tetragonal Al₂AuBaPd (space group P4/nmm) by r2SCAN → reflectance (450 nm) 60 %, reflectance (550 nm) 63 %, reflectance (633 nm) 68 %, reflectance (650 nm) 68 %
orthorhombic RbB₃O₅ (rubidium triborate) (space group P2₁2₁2₁) by r2SCAN shifted to the HSE06 gap → refractive index at 589 nm (along a) 1.50, refractive index at 589 nm (along b) 1.56, refractive index at 589 nm (along c) 1.56
La2NTe (space group Cccm), neutral Te vacancy, 32-atom cell, from the pure elements by PET-OMAD-S (machine-learned potential) → formation energy 3.43 eV
trigonal Pb₂S₃Se₃Sn₄ (space group P3̄m1) by LDA → calculated band gap 0.00 eV